Simulation summary

Crystal & Space group & Case & Theory & Migration energy for three-dimensional diffusion [eV] \\
\hline
rhombohedral dibismuth triselenide & R-3m & bismuth diffusion via vacancies, ion charge: 3, path: the easiest that leads in all three directions & r2SCAN+rVV10 on a learned potential's paths & 1.88 \\
cation-ordered wurtzite Zn3WN4 & - & zinc diffusion via vacancies, ion charge: 2, path: the easiest that leads in all three directions & r2SCAN on a learned potential's paths & 1.36 \\